Simulation summary

Task: estimate the DFT (r2SCAN) result for amorphous Fe-P-Zr-Co (22 at.% P, 19 at.% Zr and 18 at.% Co, balance Fe) (remark: a learned potential made the glass; this method failed its lab check).
Answer: vibrational contribution to the thermal conductivity at room temperature 0.67 W m⁻¹ K⁻¹